DFT results

TaCrNi (Amm2)
functional: r²SCAN
mean atomic volume: 13 A^3/atom

Na$_2$Pb$_2$OsO$_6$ (sodium lead osmium oxide) (No. 12)
functional: r²SCAN
shortest Os–O bond length: 1.92 angstrom
shortest Na–O bond length: 2.33 angstrom
shortest Pb–O bond length: 2.38 angstrom

Rb$_6$TeO$_6$ (No. 148)
functional: r²SCAN
formation energy: -1.4 eV atom⁻¹

intermetallic VPdAu$_6$ (No. 123)
functional: r²SCAN
unscreened plasma frequency: 1.82 eV
rms band velocity at the Fermi level: 1.87 ×10⁵ m/s
ρ$_0$ × λ: 33.3 ×10⁻¹⁶ Ω m²
lowest Drude plasma frequency: 1.58 eV
max. plasma freq.: 2.22 eV
resistivity–mean free path product along the best axis: 23.5 ×10⁻¹⁶ Ω m²

Cd$_3$Li$_2$SiTe$_3$S$_3$ (010) surface (No. 1)
functional: r²SCAN
surface energy: 0.3 J m⁻²

intermetallic Ti$_3$Nb$_3$W$_2$Al$_4$ (No. 139)
functional: MACE-MPA-0 (machine-learned potential)
formation energy: -0.2 eV atom⁻¹

intermetallic Sc$_2$CoSn$_6$ (No. 65)
functional: r²SCAN
bulk modulus: 75 GPa

Y2ZrP3 (I4/mmm)
functional: r²SCAN
Im ε$_{inter}$ at ħω = 3 eV: 11
Im ε$_{inter}$ at ħω = 5 eV: 8.2

Ga1 Na1 Te2 (No. 115), +1% biaxial strain in the (001) plane
functional: PET-OMat-S (machine-learned potential)
energy difference ΔE with respect to the unstrained lattice: 0.943 meV/atom
average in-plane normal stress (+ tensile, − compressive): 0.418 GPa

Au$_3$P$_{11}$ (gold phosphide) (No. 8)
functional: r²SCAN
remark: signs depend on the cell's orientation
piezoelectric constant d31: 0.2 pC/N
piezoelectric constant d32: 0.4 pC/N
piezoelectric constant d33: 3.2 pC/N
piezoelectric constant d35: -3.4 pC/N

Pd$_8$Zn$_2$S (palladium zinc sulfide) (No. 71)
functional: r²SCAN
formation energy: -0.3 eV atom⁻¹

Pd$_2$K$_4$PoSe$_2$S (No. 25)
functional: HSE06 with spin-orbit coupling
HSE06+SOC band gap: 0.54 eV
VB-edge spin splitting Δ$_v$ from HSE06: 502 meV
conduction-band-edge spin splitting calculated with HSE06: 101 meV
valley splitting Δ$_v$ of the valence band edge at the HSE06 level: 502 meV
direct–fundamental bandgap difference ΔE$_g$ in HSE06 with SOC: 0.93 eV

Y$_4$CuS$_2$ (yttrium copper sulfide) (No. 63)
functional: r²SCAN
shear modulus: 42.7 GPa
Young's modulus: 108 GPa
Poisson coefficient: 0.26
D$_{calc}$: 4.84 g/cc
bulk modulus B: 76.0 GPa
elastic anisotropy index Aᵁ: 0.32

C$_4$H$_3$FN$_2$O$_2$ (No. 14)
functional: HSE
calculated band gap E$_g$: 4.4 eV

K$_2$TlFeF$_6$ (potassium thallium iron fluoride) (No. 14)
functional: r2SCAN+U
mean atomic volume: 17 A^3/atom

YScAlN$_3$ (yttrium scandium aluminum nitride) (No. 156), uniaxial strain ε = -0.8% along [1$\bar{1}$00]
functional: GGA-PBEsol
frequency of the lowest Γ-point optical mode (negative values denote imaginary frequencies): 145.4 cm^-1
direction-averaged lattice contribution to the thermal conductivity at 300 K: 8.572 W/(m·K)
κ$_L$ perpendicular to c at 300 K: 8.893 W/(m·K)
c-axis component of the lattice thermal conductivity tensor at 300 K: 7.932 W/(m·K)
average lattice thermal conductivity of the isotopically pure crystal at 300 K: 8.573 W/(m·K)

Sr$_2$Pd$_3$AgGe$_4$ (strontium palladium silver germanide) (No. 115)
functional: r²SCAN
formation energy: -0.6 eV atom⁻¹

Fe3Pt7 (C2/m)
functional: r²SCAN
shear modulus: 73.7 GPa
Young's modulus: 200 GPa
Poisson coefficient: 0.36
D$_{calc}$: 17.5 g/cc
bulk modulus B: 234 GPa
elastic anisotropy index Aᵁ: 0.66

Mn$_2$Fe$_3$CrP$_6$O$_{24}$ (No. 1)
functional: r2SCAN+U
energy above hull (E$_{hull}$): 49 meV/atom
D$_{calc}$: 3.45 g/cc

PtSnSe (platinum tin selenide) (No. 198)
functional: r²SCAN
B/G ratio: 1.90
longitudinal sound velocity: 4.37 km/s
transverse speed of sound: 2.43 km/s
average acoustic velocity: 2.71 km/s
characteristic Debye temperature Θ: 292 K
κ$_{min}$: 0.67 W/(m·K)

La4NiAl (P21/m)
functional: r²SCAN
density of electronic states at ε$_F$: 0.95 per eV per atom

AgVF$_5$ (silver vanadium fluoride) (No. 15)
functional: r2SCAN+U and HSE06
remark: has imaginary modes
ε$_{inf}$: 2.63
refractive index: 1.62
birefringence: 0.120
R (below E$_g$): 0.056
α$_e$: 8.63 Å³ per formula unit
ω$_{LO}$,max: 780 cm^-1

AuSnSb$_2$ (gold tin antimonide) (No. 65), at p = 2 GPa
functional: rev-vdW-DF2
mean atomic volume: 26 A^3/atom

intermetallic ZrPdAuAl (No. 186)
functional: r²SCAN
formation energy: -0.8 eV atom⁻¹

orthorhombic ordered Ba0.5Ca0.5O (Pnma, orthorhombic), holes in the valence band
functional: r2SCAN + spin-orbit coupling
max. power factor/τ (T = 300 K): 8.5 ×10¹⁰ W/(m K² s)
max. power factor/τ (T = 600 K): 21 ×10¹⁰ W/(m K² s)
max. power factor/τ (T = 900 K): 28 ×10¹⁰ W/(m K² s)

Mo$_2$Ca$_2$Si$_2$C (No. 12)
functional: r²SCAN
average Bader charge of Ca: 1.39 e
average Bader charge of Mo: 0.40 e
average Bader charge of Si: -1.00 e
average Bader charge of C: -1.59 e

CsGaSe3 (P21/c)
functional: r2SCAN+rVV10
mean atoms-in-molecules (AIM) basin volume for Cs: 39.3 Å³
mean atoms-in-molecules (AIM) basin volume for Ga: 13.6 Å³
mean atoms-in-molecules (AIM) basin volume for Se: 35.2 Å³

La2GdMg3Pt2Au (Amm2)
functional: r²SCAN
principal EFG component V$_{zz}$ at the La site: -3.67 ×10²¹ V/m²
η of the EFG at La: 0.89
La quadrupolar coupling magnitude: 18.3 MHz
maximum lanthanum nuclear quadrupole resonance (NQR) frequency: 3.58 MHz
principal EFG component V$_{zz}$ at the Gd site: -7.31 ×10²¹ V/m²
η of the EFG at Gd: 0.41

Sr3ZnCoO6 (C2/c)
functional: r2SCAN+U
Sr RMS displacement per axis at 0 K: 0.038 angstrom
Zn RMS displacement per axis at 0 K: 0.044 angstrom
Co RMS displacement per axis at 0 K: 0.034 angstrom
O RMS displacement per axis at 0 K: 0.057 angstrom

AgScSe2 (Ama2)
functional: GGA-PBEsol
CBM effective mass: 3.28 m0

Ir$_4$Ge$_5$ (iridium germanide) (No. 11), 193Ir Mössbauer spectrum
functional: r²SCAN
site-averaged isomer shift δ$_{IS}$ (rel. to Ir metal): -0.66 mm/s

Mg$_{30}$CoMnO$_{32}$ (magnesium cobalt manganese oxide) (No. 123)
functional: r2SCAN+U
3d orbital population per Co atom (occupied states): 7.2
mean energy of the filled cobalt 3d states measured from the valence band edge: -3.31 eV
3d orbital population per Mn atom (occupied states): 5.2
mean energy of the filled manganese 3d states measured from the valence band edge: -2.51 eV
2p orbital population per O atom (occupied states): 5.5
mean energy of the filled oxygen 2p states measured from the valence band edge: -3.74 eV